Ba3PtAu2Sb3 (R32) (on the lattice of Ba3PtAu2As3) was studied in DFT-HSE06, where its lowest optical phonon at the zone centre (negative if imaginary) equals 34.08 cm⁻¹.
Within DFT-r2SCAN, HfNiP (P63/mmc) is found to have a plasma frequency of 3.94 eV, a rms Fermi velocity of 4.06 ×10⁵ m/s, a resistivity times mean free path of 14.0 ×10⁻¹⁶ Ω m², a lowest plasma frequency of 3.91 eV, a highest plasma frequency of 3.99 eV and a resistivity times mean free path along best axis of 13.4 ×10⁻¹⁶ Ω m².
Within DFT-r2SCAN, SrAuZn (C2/m) is found to have a colour CIELAB (L*) of 80, a colour CIELAB (a*) of -1, a colour CIELAB (b*) of -5 and a colour CIELAB (C*) of 5.
RuSn2 (I4/mcm) was studied in DFT-r2SCAN, where its superconducting temperature at other mu star (0.10) equals 1.3 K and its superconducting temperature at other mu star (0.16) equals 0.36 K.
STPP (Na$_5$P$_3$O$_{10}$) (C2/c, #15) was studied in DFT-r2SCAN, where its mean electron mass equals 0.52 m_e.
Fe1 Pa1 Si1 (Cmcm, #63) was studied in DFT-r2SCAN, where its permittivity at 633 nm (ε1) equals 4.3 and its permittivity at 633 nm (ε2) equals 26.
Within r2SCAN+D3(BJ), neutral antisite selenium on the gallium sublattice (Se$_{Ga}$) (site 3 of 4) in Al4 Ga4 S1 Se7 (P3m1, #156) (48-site supercell) is found to have a mean outward shift of the defect site's first shell of neighbours of 0.307 Å and a largest shift of a host atom of 0.577 Å.
The Br(3d) photoemission peak of Ba2 Br1 H3 (P$\bar{3}$m1, #164) (reference: BiOBr, in space group 129) was studied in DFT-r2SCAN, where its binding energy from the valence band top equals 69.26 eV, its binding energy shift equals 2.96 eV, its initial state part of the shift equals 2.35 eV and its screening part of the shift equals 0.60 eV.
Bi2 Ca1 Sn1 (P4/mmm, #123) was studied in r2SCAN+rVV10, where its bulk modulus equals 47 GPa.
Within DFT-r2SCAN, non-crystalline Fe$_{57}$B$_{23}$Ta$_{20}$ (remark: a learned potential made the glass) is found to have a density of 10.2 g/cm³.
Ba6Lu2W3O18 (R-3m) (at 600 K) was studied in DFT-r2SCAN, where its frequency below which heat is carried (50%) equals 54 cm-1 and its frequency below which heat is carried (90%) equals 296 cm-1.
Within r2SCAN+U, Ag1 H2 Ni3 O12 P3 (C2/c, #15) is found to have a net moment of 0.10 μB/atom.